Calculations on Ba2ScGeO6 (space group Fm-3m) with DFT (r2SCAN) yield a Curie temperature of 130 K, a mean field temperature of 170 K, a Curie Weiss temperature of 170 K and a magnon bandwidth of 797 meV.
Calculations on K2LiZnF6 (space group Fm-3m) with DFT (r2SCAN) yield a Curie temperature of 146 K, a mean field temperature of 182 K, a Curie Weiss temperature of 182 K and a magnon bandwidth of 127 meV.